{"compound": "Li6TaSb17O48", "space_group": "C2, No. 5", "method": "hybrid DFT (HSE06)", "total spin moment [μB per formula unit]": 0.00}
{"compound": "C5H9Cl4FeN2", "space_group": "P2_1, No. 4", "method": "r2SCAN+rVV10", "total spin moment [μB per formula unit]": 0.00}
{"compound": "ErAl2Ge2", "space_group": "P-3m1", "method": "DFT (r2SCAN)", "remark": "4f moments left out", "total spin moment [μB per formula unit]": 0.00}
{"compound": "Rb2Ba(CO3)2", "space_group": "R-3m, No. 166", "method": "DFT (r2SCAN)", "total spin moment [μB per formula unit]": 0.00}
{"compound": "TiCrGa6", "space_group": "P4/mmm, No. 123", "method": "DFT (PBEsol)", "remark": "another spin order may be lower", "total spin moment [μB per formula unit]": 1.78}
{"compound": "Pu6In2C", "space_group": "Fm-3m, No. 225", "method": "DFT (r2SCAN)", "total spin moment [μB per formula unit]": 34.27}
{"compound": "La2MnZnAs2S2", "space_group": "P-4m2", "method": "MVS", "total spin moment [μB per formula unit]": 0.00}
{"compound": "(SF3)(BF4)", "space_group": "F23", "method": "optB86b-vdW", "total spin moment [μB per formula unit]": 0.00}
{"compound": "Zr4FeCu3", "space_group": "Pmmm, No. 47", "method": "DFT (PBEsol)", "total spin moment [μB per formula unit]": 0.10}
{"compound": "Nb3BrCl6", "space_group": "I4/mmm", "method": "r2SCAN+rVV10", "total spin moment [μB per formula unit]": 0.00}
{"compound": "K2LiCoCl6", "space_group": "P-3m1, No. 164", "method": "r2SCAN+rVV10", "total spin moment [μB per formula unit]": 0.00}
{"compound": "NiThF6", "space_group": "R-3", "method": "r2SCAN+U", "remark": "the magnetic order is undecided", "total spin moment [μB per formula unit]": 2.0}
{"compound": "Rh8Ir", "space_group": "I4/mmm, No. 139", "method": "DFT (r2SCAN)", "total spin moment [μB per formula unit]": 0.00}
{"compound": "AuNiO2", "space_group": "P6_3/mmc, No. 194", "method": "DFT (PBEsol)", "total spin moment [μB per formula unit]": 0.80}
{"compound": "Ir4HgP12", "space_group": "Im-3", "method": "DFT (r2SCAN)", "total spin moment [μB per formula unit]": 0.00}
{"compound": "Cu9Ag", "space_group": "C2/m, No. 12", "method": "DFT (r2SCAN)", "total spin moment [μB per formula unit]": 0.00}
{"compound": "Th2Co15Cu2", "space_group": "R-3m, No. 166", "method": "DFT (r2SCAN)", "total spin moment [μB per formula unit]": 23.85}
{"compound": "Mg4Ni6Ge2O12(AsO4)", "space_group": "Cm", "method": "DFT (r2SCAN)", "total spin moment [μB per formula unit]": 3.00}
{"compound": "CdAlBiTe", "space_group": "Pmn21", "method": "DFT (r2SCAN)", "total spin moment [μB per formula unit]": 0.00}
{"compound": "KNdRu4P4", "space_group": "C2/m, No. 12", "method": "DFT (PBEsol)", "remark": "4f moments left out", "total spin moment [μB per formula unit]": 0.00}
{"compound": "MgAg2MoSe4", "space_group": "I-4, No. 82", "method": "PBEsol+SOC", "remark": "not the ground state", "total spin moment [μB per formula unit]": 1.96}
{"compound": "Heusler Pd2HfSn", "space_group": "Fm-3m, No. 225", "method": "DFT (PBEsol)", "total spin moment [μB per formula unit]": 0.00}
{"compound": "Zr4CrN5", "space_group": "I4/m", "method": "DFT (LDA)", "remark": "another spin order may be lower", "total spin moment [μB per formula unit]": 2.72}
{"compound": "Na4LiH5", "space_group": "Immm, No. 71", "method": "DFT (r2SCAN)", "total spin moment [μB per formula unit]": 0.00}